{"formula": "Ga6Zn5Mg3", "sg": "Pmmn, #59", "xc": "r2SCAN", "density of states at the Fermi level [per eV per atom]": 0.28}
{"formula": "RhCa2Sr", "sg": "Cmcm, #63", "xc": "r2SCAN", "hyperbolic spectral bandwidth Δ(ħω) [eV]": 0.00, "average interband contribution to Im(ε) in the 800–2500 nm range": 26}
{"formula": "cubic double perovskite barium yttrium tantalate", "case": "Zr_Y defect, under the most favorable growth conditions for the defect", "xc": "r²SCAN with HSE06 band edges", "remark": "The perfect crystal gains by a distortion that a defect or a carrier set off in another calculation, so it is probably unstable at 0 K, and these numbers are for the undistorted form", "defect formation enthalpy with the Fermi energy at midgap [eV]": -1.76}
{"formula": "zinkosite (zinc sulphate)", "case": "(100)-oriented surface, terminated by half a layer of Zn, with 3 O beneath", "xc": "r2SCAN", "isotropic surface stress f (tensile positive) [N/m]": -1.4}